Calculated properties

We ran r2SCAN+rVV10 on t-HfO2(100) on top of rhombohedral manganese titanate (01-12) and found that its work of separation W_sep is 2.15 J m⁻², its shortest interatomic distance across the interface is 1.80 Å and its interface dipole Δ is -0.79 eV.
We ran r2SCAN+U on trigonal RbNpVBr6 in P-31c, no. 163 and found that its size of the spin moment per neptunium atom with spin-orbit interaction included is 3.65 Bohr magnetons, its size of the spin moment per vanadium atom with spin-orbit interaction included is 2.61 Bohr magnetons and its spin contribution to the total magnetic moment with SOC is 6.88 μB per formula unit.
We ran r2SCAN+SOC on CuZn2MnSe4 in I-42m and found that its orbital moment of Cu for c-axis magnetisation is 0.010 Bohr magnetons and its Cu orbital magnetic moment (spin quantization axis along a) is 0.015 Bohr magnetons.
When BaAu2AlSe4 in I222 is calculated with r2SCAN+rVV10, the mean net atomic charge of Ba from Bader analysis is 1.49 e, the mean net atomic charge of Au from Bader analysis is 0.06 e, the mean net atomic charge of Al from Bader analysis is 2.22 e and the mean net atomic charge of Se from Bader analysis is -0.96 e.
We ran r2SCAN on jarlite-type Na2Sr7Al6F34 and found that its formation energy relative to the convex hull is 0.0 meV/atom, its cohesive energy Ec is 5.34 eV/atom and its density ρ is 3.96 g cm⁻³.
When a random alloy of Bi1.917Cr0.083S3 in P1 is calculated with r2SCAN+rVV10 (remark: The cell didn't keep the structure that is given, since its atoms moved up to 1.2 Å from their sites, so its values are those of a distorted form), the ΔE_mix is 17.3 meV/atom, the ΔH_mix/[x(1 − x)] is 1.083 eV per shared site, the net spin magnetic moment per atom is 0.05 μ_B/atom, the density ρ is 6.34 g cm⁻³ and the relative volume of mixing ΔV_mix/V_Vegard is 5.7 %.
When hexagonal Ca2Mo3As3 in P-6m2, no. 187 is calculated with r2SCAN, the incompressibility is 79 GPa.
We ran r2SCAN+U on trigonal NiGaTeO6 in P-31c, no. 163 and found that its conduction-band density-of-states effective mass is 6.6 m₀, its conduction-band effective DOS at 300 K is 4.2e+20 per cm³, its energy separation to the next conduction band of the same spin is 0.00 eV, its hole effective mass is 2.0 m₀, its hole DOS mass mdh is 2.6 m₀ and its effective DOS Nv (T = 300 K) is 1e+20 per cm³.
We ran r2SCAN on tetragonal SrRuIrAs2 in I-4m2, no. 119 and found that its Sr 4d partial density of states at the Fermi level per eV per Sr atom is 0.43, its Ru 4d partial density of states at the Fermi level per eV per Ru atom is 0.44, its Ir 5d partial density of states at the Fermi level per eV per Ir atom is 0.27, its As 4s partial density of states at the Fermi level per eV per As atom is 0.016 and its As 4p partial density of states at the Fermi level per eV per As atom is 0.20.
We ran r2SCAN on monoclinic NdTmS3 in P21/m, no. 11 (remark: 4f levels left out) and found that its band-gap shift per unit pressure is -37.3 meV/GPa, its calculated bandgap volume deformation potential αV is 3.11 eV, its calculated dE_g^dir/d ln V is 3.11 eV and its bulk modulus is 83.3 GPa.
When monoclinic Au2Cu8Ge in C2/m, no. 12 is calculated with PBEsol, the frequency of the lowest Γ-point optical mode (negative values denote imaginary frequencies) is 52.53 cm-1.
When rhombohedral Sr4Ce3PuN8 in R-3m, no. 166 is calculated with r2SCAN, the energy separation between the spin-up and spin-down valence band maxima is 0.64 eV and the absolute difference between majority- and minority-spin CBM energies is 0.13 eV.
When the β-Al0.25In0.5Ga1.25O3/β-Ga1.75In0.25O3 heterojunction, coherently strained to (−201)-oriented β-Ga1.75In0.25O3 is calculated with a dielectric-dependent hybrid+SOC, the conduction band lineup (β-Ga1.75In0.25O3 measured from β-Al0.25In0.5Ga1.25O3) is -0.087 eV, the calculated band gap of β-Al0.25In0.5Ga1.25O3 is 4.630 eV and the calculated band gap of β-Ga1.75In0.25O3 is 4.757 eV.
When tetragonal Y2RhSi2 in P4/mbm, no. 127 is calculated with r2SCAN, the formation energy is -0.97 eV/atom.
We ran r2SCAN+rVV10 on CuAu(101) on top of potassium chloride (001) (remark: this method failed a lab check: a work of adhesion's change between two substrates) and found that its work of separation W_sep is 0.45 J m⁻², its W_adh (upper limit 2 × metal surface energy) is 0.45 J m⁻² and its wetting angle θ is 133 degrees.
When hexagonal Ca3ZnAl3Ge2 in P-62m, no. 189 is calculated with r2SCAN, the Ca 3d partial density of states at the Fermi level per eV per Ca atom is 0.26, the Zn 3d partial density of states at the Fermi level per eV per Zn atom is 0.022, the Al 3p partial density of states at the Fermi level per eV per Al atom is 0.32, the Ge 4s partial density of states at the Fermi level per eV per Ge atom is 0.052 and the Ge 4p partial density of states at the Fermi level per eV per Ge atom is 0.22.
We ran r2SCAN on cubic TiTaZn4 in F-43m, no. 216 and found that its plasma energy is 2.56 eV, its √⟨v_F²⟩ is 2.60 ×10⁵ m/s and its figure of merit ρ0λ is 21.8 ×10⁻¹⁶ Ω m².
We ran r2SCAN+rVV10 on monoclinic BaSnS2 in P21/c, no. 14 and found that its valence-band hole effective mass at an angle of 15° to a is 0.53 m₀, its mh* (∥ b) is 0.56 m₀ and its effective mass of holes at 15° to the ab-plane normal is 0.71 m₀.
We ran Stillinger-Weber (force field) on orthorhombic Cd2Zn2S3Se in Cmm2, no. 35 (+3.6% uniaxial strain along [010]) and found that its mean atomic volume is 23.4 Å³/atom.
We ran r2SCAN on tetragonal Ti2CoIr2AuAl2 in P-4m2, no. 115 and found that its λ at the reflectance dip is 530 nm and its dip reflectivity R_dip is 43 %.
We ran PET-OMat-S (machine-learned potential) on LaSb in P63/mmc and found that its energy relative to the Pm-3m phase is -19.72 meV/atom.
We ran r2SCAN on Au2CrO2 in P-3m1 (+1% biaxial strain in the (0001) plane) (remark: without LO-TO splitting) and found that its highest Γ-point phonon frequency is 571 cm-1.
We ran r2SCAN+rVV10 on orthorhombic Ba7NiBi2 in Cmc21, no. 36 and found that its maximum local moment m_max is 0.16 Bohr magnetons, its saturation magnetization is 0.00 T, its Fermi-level spin polarization magnitude is 0.00 % and its energetic preference for ferromagnetism over the lowest-lying alternative ordering is -68 meV per magnetic atom.
When monoclinic CsDyMo2O8 in P2/c, no. 13 (at 600 K) is calculated with r2SCAN, the κph is 0.83 W/mK, the lattice thermal conductivity κ_pure of isotopically pure material is 0.83 W/mK, the lattice thermal conductivity at a grain size of 100 nm is 0.82 W/mK, the phonon thermal diffusivity Dph is 0.35 mm²/s, the ρc_v is 2.35 MJ/(m³ K) and the heat-capacity-weighted relative anharmonic linewidth (% of phonon frequency) is 7.7.